Computed values

Rh(111) on Ga2O3(100) (β-gallia structure) by r2SCAN+rVV10 → interfacial separation 2.32 Å